Q: What does diffusion Monte Carlo on cohesion (with LDA's fixed nodes, against r2SCAN) give for AlSi2C2N (Cmc21)?
A: The correction by diffusion Monte Carlo to the cohesive energy is 0.03 eV per atom.

Task: estimate the diffusion Monte Carlo on cohesion (with LDA's fixed nodes, against r2SCAN) result for Al2CO (Pna21).
Answer: correction by diffusion Monte Carlo to the cohesive energy 0.00 eV per atom

Task: estimate the diffusion Monte Carlo on cohesion (with LDA's fixed nodes, against r2SCAN+rVV10) result for BaSi(PO4)2 (C2/m).
Answer: correction by diffusion Monte Carlo to the cohesive energy -0.11 eV per atom

Q: What does diffusion Monte Carlo on cohesion (with LDA's fixed nodes, against r2SCAN) give for Na3Ca4(PO4)3(TeO3) (P63)?
A: The correction by diffusion Monte Carlo to the cohesive energy is -0.07 eV per atom.

Q: What does diffusion Monte Carlo on cohesion (with LDA's fixed nodes, against r2SCAN) give for trigonal Cs9(CN)2Cl7 (P31m)?
A: The correction by diffusion Monte Carlo to the cohesive energy is 0.09 eV per atom.